Calculated properties

BaPdGe₂ in R-3m was studied in r²SCAN, where its average DOS within approximately ±0.2 eV of the Fermi level equals 0.340 states/eV per atom and its mean Fermi speed equals 5.792 10⁵ m/s.
Within r²SCAN, Sr₂AgAu₃Sn₄ in P-4m2 is found to have a ρλ along the worst axis of 22.5 ×10⁻¹⁶ Ω m².
Hf₂PdCu₃ in P4mm was studied in r²SCAN, where its average Bader volume of Hf equals 13.7 Å3, its average Bader volume of Pd equals 19.1 Å3 and its average Bader volume of Cu equals 15.3 Å3.
Within r²SCAN+rVV10, Li₃YP₂ in P-3m1 is found to have a heat of formation of -1.16 eV atom⁻¹.
Within r²SCAN, La2Pt3CuSi4 in P-4m2 is found to have a 3d-projected electron count per Cu site in the occupied bands of 9.7, a barycentre of the filled part of the Cu 3d band referenced to the Fermi energy of -3.29 eV, a 3p-projected electron count per Si site in the occupied bands of 2.9 and a barycentre of the filled part of the Si 3p band referenced to the Fermi energy of -3.68 eV.
BaZn₂GeSi in I4mm was studied in r²SCAN, where its reflectivity (450 nm) equals 54 %, its reflectivity (550 nm) equals 50 %, its reflectivity (633 nm) equals 51 % and its reflectivity (650 nm) equals 52 %.
orthorhombic InS was studied in derived from AMSET without the carriers' screening of phonons (r²SCAN's bands fitted to HSE06's, with spin-orbit coupling), and from the phonons' Boltzmann equation (r²SCAN+rVV10), where its ZT_max (p-type, T = 600 K, κ_ph scaled from 300 K) equals 0.139.
ordered Ba₀.₅Ca₀.₅RhSi in P4mm was studied in r²SCAN+rVV10, where its ρλ along the worst axis equals 27.2 ×10⁻¹⁶ Ω m² and its degree of transport spin polarisation equals -13 %.
Within r²SCAN + SOC, CuNbO₃ in C2/m (remark: The undoped crystal's own electrons and holes change the coefficient by 10 μV/K or more up to 10¹⁹ per cm³ at 900 K, and the second set's often at heavier doping and lower temperature too. Those values, of which some even have their sign reversed, hang on the gap, and on giving electrons and holes the same relaxation time. r2SCAN usually makes a gap too narrow. HSE06 gives these bands a gap of 2.19 eV; The holes are so heavy that they may hop rather than move in bands, which the calculation assumes) is found to have an undoped electrical conductivity over relaxation time along the best-conducting direction at 600 K of 0.00027 ×10¹⁸ per Ω m s, an undoped electrical conductivity over relaxation time along the best-conducting direction at 900 K of 0.015 ×10¹⁸ per Ω m s, a second-highest principal conductivity over scattering time at 600 K without doping of 5.2e-05 ×10¹⁸ per Ω m s, a second-highest principal conductivity over scattering time at 900 K without doping of 0.0031 ×10¹⁸ per Ω m s, a smallest principal value of intrinsic σ/τ at 600 K of 4.4e-05 ×10¹⁸ per Ω m s and a smallest principal value of intrinsic σ/τ at 900 K of 0.0027 ×10¹⁸ per Ω m s.
Within GGA-PBEsol, the (110) surface of PaSi3 in Pm-3m is found to have an E_surf of 1.65 J/m2.
CaCr(PO₄)₂ in P-3 was studied in r²SCAN+U, where its electron effective mass in the ab plane equals 1.6 m0 and its electron effective mass m_e* along the c direction equals 34 m0.
Within r²SCAN, Al₆P₃AsSb₂ in P3m1 is found to have a mean atomic volume of 23.7 Å3/atom.
Within r²SCAN+U, Li4FePtO6 in C2 is found to have a density of 5.81 g/cm^3.
quartz-type GeO₂ (uniaxial [1-100] strain of +1.5%) was studied in GLLB-SC, where its computed energy band gap equals 6.50 eV. In the lab, unstrained GeO2 (hexagonal, quartz type, P3121) shows a band gap of 6.6 eV.
BaSc2As2O in P4/mmm was studied in r²SCAN, where its single-crystal elastic constant C11 equals 184 GPa, its single-crystal elastic constant C12 equals 55.2 GPa, its single-crystal elastic constant C13 equals 26.7 GPa, its single-crystal elastic constant C33 equals 75.9 GPa, its single-crystal elastic constant C44 equals 26.4 GPa and its single-crystal elastic constant C66 equals 75.8 GPa.
Within DFT-LDA, ordered Cd₀.₅Hg₀.₅SiP₂ in I-4 (in the MgHgSi₂P₄ lattice) is found to have a computed energy band gap of 1.18 eV.